Calculated properties

| crystal | space group | theory | result |
|---|---|---|---|
| La3SnSb | Cmmm | r2SCAN+rVV10 | orbital-resolved DOS at EF for La 5d (eV⁻¹ per La atom) 0.45; orbital-resolved DOS at EF for La 4f (eV⁻¹ per La atom) 0.031; orbital-resolved DOS at EF for Sn 5s (eV⁻¹ per Sn atom) 0.004; orbital-resolved DOS at EF for Sn 5p (eV⁻¹ per Sn atom) 0.12; orbital-resolved DOS at EF for Sb 5s (eV⁻¹ per Sb atom) 0.004; orbital-resolved DOS at EF for Sb 5p (eV⁻¹ per Sb atom) 0.038 |
| AlRhCoTi | No. 216 | r²SCAN | orbital-resolved DOS at EF for Ti 3d (eV⁻¹ per Ti atom) 0.43; orbital-resolved DOS at EF for Co 3d (eV⁻¹ per Co atom) 0.25; orbital-resolved DOS at EF for Rh 4d (eV⁻¹ per Rh atom) 0.27; orbital-resolved DOS at EF for Al 3p (eV⁻¹ per Al atom) 0.21 |
| AlGaYLa | No. 38 | r²SCAN | orbital-resolved DOS at EF for La 5d (eV⁻¹ per La atom) 0.73; orbital-resolved DOS at EF for La 4f (eV⁻¹ per La atom) 0.052; orbital-resolved DOS at EF for Y 4d (eV⁻¹ per Y atom) 0.83; orbital-resolved DOS at EF for Ga 4s (eV⁻¹ per Ga atom) 0.009; orbital-resolved DOS at EF for Ga 4p (eV⁻¹ per Ga atom) 0.41; orbital-resolved DOS at EF for Al 3p (eV⁻¹ per Al atom) 0.34 |
| Al₂MnV | No. 216 | r²SCAN | orbital-resolved DOS at EF for V 3d (eV⁻¹ per V atom) 0.69; orbital-resolved DOS at EF for Mn 3d (eV⁻¹ per Mn atom) 0.58; orbital-resolved DOS at EF for Al 3p (eV⁻¹ per Al atom) 0.21 |
| Ni₂Ho₅Sb | No. 140 | r²SCAN | orbital-resolved DOS at EF for Ho 5d (eV⁻¹ per Ho atom) 0.85; orbital-resolved DOS at EF for Ni 3d (eV⁻¹ per Ni atom) 0.34; orbital-resolved DOS at EF for Sb 5s (eV⁻¹ per Sb atom) 0.025; orbital-resolved DOS at EF for Sb 5p (eV⁻¹ per Sb atom) 0.13 |
| Ir₂Zr | No. 141 | r²SCAN | orbital-resolved DOS at EF for Zr 4d (eV⁻¹ per Zr atom) 0.35; orbital-resolved DOS at EF for Ir 5d (eV⁻¹ per Ir atom) 0.47 |
| Mg₂YLa₈ | No. 12 | r²SCAN | orbital-resolved DOS at EF for La 5d (eV⁻¹ per La atom) 1.10; orbital-resolved DOS at EF for La 4f (eV⁻¹ per La atom) 0.11; orbital-resolved DOS at EF for Y 4d (eV⁻¹ per Y atom) 0.88 |
| Zn₂Ru₃Nb₂ | No. 12 | r²SCAN | orbital-resolved DOS at EF for Nb 4d (eV⁻¹ per Nb atom) 0.40; orbital-resolved DOS at EF for Ru 4d (eV⁻¹ per Ru atom) 0.61; orbital-resolved DOS at EF for Zn 3d (eV⁻¹ per Zn atom) 0.016 |
| Ni₂ThSi₂ | No. 139 | r²SCAN | orbital-resolved DOS at EF for Th 6d (eV⁻¹ per Th atom) 0.51; orbital-resolved DOS at EF for Th 5f (eV⁻¹ per Th atom) 0.21; orbital-resolved DOS at EF for Ni 3d (eV⁻¹ per Ni atom) 0.54; orbital-resolved DOS at EF for Si 3p (eV⁻¹ per Si atom) 0.24 |
| Co₂La₆Sb | No. 71 | r²SCAN | orbital-resolved DOS at EF for La 5d (eV⁻¹ per La atom) 0.83; orbital-resolved DOS at EF for La 4f (eV⁻¹ per La atom) 0.082; orbital-resolved DOS at EF for Co 3d (eV⁻¹ per Co atom) 0.39; orbital-resolved DOS at EF for Sb 5s (eV⁻¹ per Sb atom) 0.020; orbital-resolved DOS at EF for Sb 5p (eV⁻¹ per Sb atom) 0.16 |
| HgAg₂GeTeSe₃ | No. 8 | r2SCAN+rVV10 | orbital-resolved DOS at EF for Se 4p (eV⁻¹ per Se atom) 0.005 |
| Cu₃PF₁₂ | No. 229 | r²SCAN | orbital-resolved DOS at EF for Cu 3d (eV⁻¹ per Cu atom) 2.12; orbital-resolved DOS at EF for P 3p (eV⁻¹ per P atom) 0.025; orbital-resolved DOS at EF for F 2p (eV⁻¹ per F atom) 0.13 |